First-principles data

Q: What does r2SCAN+rVV10 give for ZrLa$_{2}$Se$_{5}$ (space group Pnma, No. 62)?
A: The unit cell volume is 794.2 Å³ and the number of atoms in the cell is 32.

Q: What does PBE+D3(BJ) give for GaAlNBi (space group Pmm2)?
A: The volume of the conventional unit cell (4 atoms) is 78.50 Å³.

Q: What does r2SCAN+D3 give for La$_{2}$Zr$_{2}$O$_{7}$ (lanthanum zirconate) (space group Fd$\bar{3}$m, No. 227)?
A: The unit cell volume is 1255 Å³, the number of atoms in the cell is 88 and the volume per atom is 14.26 Å³.

Q: What does r2SCAN+SOC give for MgTi$_{4}$SiC$_{2}$ (space group P$\bar{6}$m2, No. 187)?
A: The cell volume (8 atoms) is 113.1 Å³.

Q: What does r2SCAN give for Zr3NbN4 (space group Pm-3m)?
A: The cell volume (Z = 1) is 93.76 Å³.

Task: estimate the BEEF-vdW result for H$_{2}$Hg$_{2}$O$_{3}$ (space group P$\bar{3}$m1, No. 164).
Answer: volume of the conventional unit cell 93.30 Å³ and number of formula units Z 1

Q: What does r2SCAN give for GaSc$_{4}$YN$_{6}$ (space group P3m1, No. 156)?
A: The unit-cell volume is 138.8 Å³ and the number of atoms in the cell is 12.

Q: What does optB88-vdW give for alpha-CdSO4 (space group Pmn21)?
A: The unit cell volume is 148.7 Å³ and the number of atoms in the cell is 12.

Q: What does PBEsol give for Ag$_{2}$Ca$_{3}$Ba$_{2}$ (space group C2/m, No. 12)?
A: The cell volume (Z = 2) is 506.7 Å³ and the volume per atom is 36.19 Å³.

Q: What does MS2 give for BiPS$_{4}$ (bismuth thiophosphate) (space group Ibca, No. 73)?
A: The cell volume (96 atoms) is 2349 Å³.

Q: What does MACE-MPA-0 (machine-learned potential) give for NiMn$_{5}$ (space group P6$_{3}$/mmc, No. 194)?
A: The cell volume is 143.5 Å³ and the number of formula units Z is 2.

Task: estimate the HSE06 result for Ca(BH$_{4}$)$_{2}$ (calcium borohydride) (space group P3$_{1}$21, No. 152).
Answer: unit cell volume (Z = 3) 400.3 Å³ and volume per atom 12.13 Å³

Task: estimate the HSE06 result for Ti$_{3}$Zn$_{4}$Ge$_{3}$O$_{16}$ (space group R32, No. 155).
Answer: cell volume V (hexagonal axes, Z = 6) 1724 Å³

Q: What does PBE give for NiHI (space group P6$_{3}$/mmc, No. 194)?
A: The unit cell volume is 108.4 Å³ and the number of formula units Z is 2.

Q: What does r2SCAN+rVV10 give for KAlGe (space group P-6m2)?
A: The conventional cell volume is 85.44 Å³, the number of formula units Z is 1 and the volume per atom is 28.48 Å³.

Task: estimate the PBEsol result for In3GaP4 (space group I-43m).
Answer: conventional cell volume (16 atoms) 308.7 Å³